Simulation summary

| crystal | space group | case | theory | remark | result |
|---|---|---|---|---|---|
| GeOSe | P-4, tetragonal | - | DFT (r2SCAN) | - | electron effective mass in the ab plane 0.39 m0; c-axis electron effective mass 0.44 m0 |
| RbNdSe4 | P4/nbm | - | hybrid DFT (HSE06) | 4f levels left out | theoretical minimum direct energy gap 2.12 eV |
| tetragonal In(101)/cubic BP(111)A, fit 3 | - | - | r²SCAN+rVV10 with HSE06 band edges | this method failed a lab check: a barrier's change between two metals on one substrate | Schottky barrier height for electrons 1.55 eV; Schottky barrier height for holes 0.402 eV |
| Sr₂ZnTe₂F₂ | P-4m2, tetragonal | - | DFT (r2SCAN) | - | strontium electric field gradient (Vzz) 3.05 ×10²¹ V/m²; η of the EFG at Sr 0.64; magnitude of e²qQ/h at the Sr site 22.5 MHz; maximum strontium nuclear quadrupole resonance (NQR) frequency 3.62 MHz; zinc electric field gradient (Vzz) -0.172 ×10²¹ V/m²; η of the EFG at Zn 0.00 |
| Zr₄Rh₃Pt | Pm, monoclinic | - | DFT (r2SCAN) | - | ε2 at 3 eV excluding the intraband (Drude) term 18; ε2 at 5 eV excluding the intraband (Drude) term 13 |
| orthorhombic BiTaO₄(010) covered by orthorhombic AlInN₂(010) [wurtzite (10-10)] | - | - | r²SCAN+rVV10 | - | separation work 1.10 J/m^2; d_min (film–substrate) 2.21 Å; interfacial dipole shift 0.470 eV |
| AgTa₃O₈ | Ibam, orthorhombic | - | hybrid DFT (HSE06) | - | theoretical energy band gap 3.80 eV |
| CaMgIn | P6₃/mmc, hexagonal | - | DFT (r2SCAN) | - | plasma frequency ωp 4.74 eV; r.m.s. Fermi speed 7.35 ×10⁵ m/s; ρ0 × λ 16.7 ×10⁻¹⁶ Ω m²; ωp,min 3.68 eV; ħω_p (max) 6.36 eV; product of resistivity and electron mean free path along the most favourable axis 9.86 ×10⁻¹⁶ Ω m² |
| LiCeCuS3 | P21/m | - | DFT (r2SCAN) | - | effective electron mass in the b direction 16 m0 |
| Gd₂Mo₄O₁₅ | P-1, triclinic | - | DFT (r2SCAN) | - | E_hull 0.0 meV atom⁻¹; cohesive energy of the solid 6.07 eV per atom; volumetric mass density 4.88 g/cm³ |
| Sc₂AgSe | Cmcm, orthorhombic | - | DFT (r2SCAN) | - | lightness in the CIE L*a*b* color space 68; CIELAB red-green coordinate a* 6; CIELAB b* 3; CIELAB chroma C* 7 |
| BaRuRhGe2 | I-4m2 | - | DFT (r2SCAN) | - | shortest Rh–Ge distance 2.43 Å; shortest Ru–Ge distance 2.43 Å; shortest Ba–Ge distance 3.49 Å |
| RhPTe | P213 | - | DFT (r2SCAN) | - | mean atoms-in-molecules (AIM) charge on Rh -0.07 e; mean atoms-in-molecules (AIM) charge on P -0.18 e; mean atoms-in-molecules (AIM) charge on Te 0.25 e |
| C₇H₇NO | P2₁/c, monoclinic | - | r²SCAN+rVV10 | - | C 2p orbital occupancy per atom 2.7; centroid of the occupied C 2p PDOS (E_VBM = 0) -5.09 eV; H 1s orbital occupancy per atom 0.7; centroid of the occupied H 1s PDOS (E_VBM = 0) -5.91 eV; O 2p orbital occupancy per atom 4.6; centroid of the occupied O 2p PDOS (E_VBM = 0) -4.07 eV |
| arsenic-tellurium-selenium glass (23 at.% As, 36 at.% Te and 41 at.% Se) | - | - | r²SCAN with HSE06's shift | a learned potential made the glass | index of refraction (n) for 1550 nm light 3.726 |
| AlSiSe₃ | P-31m, trigonal | Sb-for-Se substitution | r²SCAN+rVV10 with HSE06 band edges | - | E_ZPL (hole capture, initial charge -1) 1.53 eV; dFC (hole capture, initial charge state -1) 0.42 eV; average phonon energy ⟨ħω⟩ for hole trapping at a defect of charge -1 36 meV; lower-bound Huang-Rhys factor for capture of a hole by the defect with charge -1 11.8; crossing-point barrier for nonradiative multiphonon hole capture by the center in charge state -1 0.73 eV; photoluminescence peak energy for radiative recombination of a valence-band hole with the defect in charge state -1 1.11 eV |